| compound | symmetry | method | remark | result |
|---|---|---|---|---|
| YLu$_2$TaO$_7$ | Cmcm | DFT-r2SCAN | - | cell volume (Z = 4) 564.7 Å³; volume per atom 12.83 Å³ |
| Na$_4$LiI$_5$ | Immm | PET-OMat-S (machine-learned potential) | - | cell volume V 667.9 Å³; number of formula units Z 2; volume per atom 33.40 Å³ |
| PdAg$_7$ | Fm$\bar{3}$m | MACE-MPA-0 (machine-learned potential) | - | unit cell volume (32 atoms) 562.7 Å³; volume per atom 17.58 Å³ |
| rock-salt strontium telluride | - | DFT-PBE | - | conventional cell volume 303.2 Å³; number of formula units Z 4 |
| CaWS$_4$ | P2/c | DFT-HSE06 | - | volume of the conventional unit cell (12 atoms) 266.1 Å³; volume per atom 22.18 Å³ |
| TiWO$_4$ | Cmmm | CHGNet 0.3.0 (machine-learned potential) | doubtful: it relaxed to a cell whose proportions differ from the given one's by over 8% | cell volume V 138.7 Å³; number of formula units Z 2; volume per atom 11.56 Å³ |
| W3P | Pm-3n | DFT-PBEsol | - | volume of the unit cell (8 atoms) 116.1 Å³; volume per atom 14.51 Å³ |
| L12 ScGa$_3$ | Pm$\bar{3}$m | PET-OMAD-S (machine-learned potential) | - | unit cell volume 66.19 Å³; number of formula units Z 1 |
| Cr$_3$Re$_4$ | I4/mmm | PET-OMat-S (machine-learned potential) | - | volume of the unit cell (14 atoms) 190.2 Å³ |
| O3-NaCoO2 | R-3m | DFT-PBEsol | - | conventional cell volume (hexagonal axes, Z = 3) 112.1 Å³ |
| GaAlN$_2$ | P2/m | DFT-PBEsol | - | cell volume V 93.59 Å³; number of formula units Z 2; volume per atom 11.70 Å³ |
| Ra$_2$Y$_2$O$_5$ | Pbam | DFT-r2SCAN | - | cell volume V (18 atoms) 335.3 Å³; volume per atom 18.63 Å³ |
| WCr22C6 | Fm-3m | DFT-PBE | - | unit cell volume (Z = 4) 1189 Å³ |
| Ca$_4$Bi$_2$PN | Amm2 | DFT-PBEsol | - | volume of the conventional unit cell 412.5 Å³; number of atoms in the cell 16; volume per atom 25.78 Å³ |
| Zr$_6$VTe$_2$ | P$\bar{6}$2m | DFT-r2SCAN | - | cell volume V (9 atoms) 196.6 Å³; volume per atom 21.84 Å³ |
| TiSnS$_2$Te$_2$ | C2 | DFT-r2SCAN | - | unit-cell volume (12 atoms) 432.6 Å³ |
| Ga6N2As3Sb | P3m1 | LAK | - | unit cell volume (12 atoms) 248.3 Å³ |
| Hf3Se | I-4 | DFT-r2SCAN | - | unit-cell volume 638.7 Å³; number of atoms in the cell 32 |
| CuZnO2 | P3m1 | MACE-MPA-0 (machine-learned potential) | - | unit cell volume 144.4 Å³; number of atoms in the cell 12 |
| Zr$_8$MgAl | P4/m | DFT (LDA) | - | cell volume (Z = 1) 209.3 Å³; volume per atom 20.93 Å³ |
| Ca4Ga2Al | R-3m | DFT-PBEsol | - | volume of the unit cell (hexagonal axes, Z = 3) 564.7 Å³ |
| Hg$_2$PbP$_2$ | P$\bar{4}$m2 | AM05 | - | unit cell volume (5 atoms) 113.0 Å³ |
| ZnSnN$_2$ (zinc tin nitride) | P$\bar{6}$m2 | PBE+D3(BJ) | - | unit-cell volume (4 atoms) 59.45 Å³; volume per atom 14.86 Å³ |
| Cs$_{16}$HgZn$_4$P$_8$ | R$\bar{3}$m | DFT-HSE06 | - | volume of the conventional unit cell (hexagonal axes) 3704 Å³; number of formula units Z 3 |